crystal; symmetry; case; functional; remark; result; observed
IrAgTlF6; C2; -; r2SCAN meta-GGA; -; electron effective mass along [101] 13 m0; -
GaCuTi4N2; P-6m2; -; PET-OMat-S (machine-learned potential); without LO-TO splitting; highest-frequency Γ mode without LO–TO splitting 597 cm⁻¹; -
Fe2SiO4; Pnma; at 300 K; r2SCAN+U; -; "κ_L,a 2.1 W/mK; lattice thermal conductivity along the b axis 5.2 W/mK; phonon thermal conductivity parallel to c 4.7 W/mK"; thermal conductivity = 3.16 W/(m K) (fayalite, 293 K), thermal conductivity = 3.16 W/(m K) (fayalite)
ML ZrSe3 in contact with Cu(111); -; -; r2SCAN+rVV10; the sheet didn't stay whole; "work of adhesion W_adh for rigid separation 1.49 J/m^2; out-of-plane spacing between the 2D layer and the electrode 2.33 angstrom; contact work function 4.96 eV; shift of the vacuum level caused by the 2D overlayer -0.00984 eV"; -
LaAu4AgGa2; R-3m; -; DFT (PBEsol); without LO-TO splitting; highest-frequency Γ mode without LO–TO splitting 154 cm⁻¹; -
Ba2SiP2; P21/c; holes; HSE06 with spin–orbit coupling; -; "max. power factor/τ (T = 300 K) 4.4 ×10¹⁰ W/(m K² s); max. power factor/τ (T = 600 K) 11 ×10¹⁰ W/(m K² s); max. power factor/τ (T = 900 K) 17 ×10¹⁰ W/(m K² s)"; -
Cu3La3Sb4; I-43d; -; r2SCAN+rVV10; -; "ρ_calc 7.63 g/cc; energy relative to competing phases -17 meV/atom; cohesive energy 4.59 eV per atom"; -
AgRb5PoO2; P4/mmm; -; r2SCAN+rVV10; -; "in-plane (ab) hole effective mass 1.9 m0; m_h* along c 15 m0"; -
ordered Hf0.5Zr0.5O2; Pc; Al_Hf-Ti_Hf complex, long-range-ordered alloy; HSE06 hybrid DFT; "Al_Hf–Ti_Hf can rearrange into a lower defect; shallow levels aren't counted"; lowest stable charge state -3 e; -
ML GaSe in contact with TiS2; -; -; r2SCAN+rVV10 with HSE06 band edges; this method failed a lab check: a barrier's change between two contacts, against spectra; "E_c − E_F at the interface 2.39 eV; E_F − E_v at the interface 0.601 eV"; -
Ca2LaTaO6; C2/m; -; HSE06 hybrid DFT; -; "theoretical minimum direct energy gap 5.14 eV; theoretical band-gap energy (incl. SOC) 4.92 eV; theoretical min. direct gap (incl. SOC) 5.13 eV"; -
SnLiCsBr4Cl2; C2; biaxially strained by -3% in the (001) plane, cell otherwise fixed; HSE06 hybrid DFT; -; min. optical phonon freq. at Γ (imag. as negative) 29.11 cm⁻¹; -
antimony oxysulfide; C2/m; -; r2SCAN+rVV10; "has imaginary modes; without LO-TO splitting"; highest-frequency Γ mode without LO–TO splitting 629 cm⁻¹; -
Ti4C2SbP; P-6m2; -; r2SCAN meta-GGA; -; volume per atom 14 A^3/atom; -
Ni4CdO8; R-3m; -; r2SCAN+U; -; "electron effective mass in the ab plane 1.1 m0; electron m* (∥ c) 2.3 m0"; -
GaBeCsI4; P21/m; -; r2SCAN+rVV10; -; "Be–I nearest-neighbor distance 2.41 angstrom; Ga–I nearest-neighbor distance 3.09 angstrom; Cs–I nearest-neighbor distance 3.70 angstrom"; -
La8Au2C; C2/m; -; r2SCAN meta-GGA; -; "stiffness coefficient c44 22.2 GPa; stiffness coefficient c55 12.4 GPa; stiffness coefficient c66 14.7 GPa; stiffness coefficient c15 -6.9 GPa; stiffness coefficient c25 -7.2 GPa; stiffness coefficient c35 -2.2 GPa"; -
amorphous Zr59Hf41 oxynitride with 5% N; -; -; r2SCAN+rVV10; a learned potential made the glass; "volumetric mass density 7.154 g/cc; Young's modulus 149.516 GPa; average cation CN 6.411; average distance between bonded atoms 2.124 angstrom; ΔE_form -3.578 eV per atom"; -
zinc monoxide; -; neutral V_O, oxygen-rich environment; r2SCAN meta-GGA; -; E_f 4.1 eV; -
AuK2Sb; Cmcm; -; r2SCAN+rVV10; without LO-TO splitting; highest-frequency Γ mode without LO–TO splitting 183 cm⁻¹; -
Al6P5As; P-4m2; +1.6% strain applied along the [001] axis; r2SCAN meta-GGA; without LO-TO splitting; highest-frequency Γ mode without LO–TO splitting 486 cm⁻¹; -
Ga3YLa; Cmcm; -; r2SCAN meta-GGA; -; "CIE L* 72; color coordinate a* 4; CIELAB yellow-blue coordinate b* -1; chroma C* 5"; -
AgCu3O2; R-3m; -; r2SCAN with HSE06 band edges; only lower bounds; "p-type Fermi-level pinning energy relative to the valence band maximum -0.14 eV; n-type doping limit (E_CBM − E_F) 0.47 eV"; -
MoHf3N; Pm-3m; -; DFT (PBEsol); -; min. optical phonon freq. at Γ (imag. as negative) 111.3 cm⁻¹; -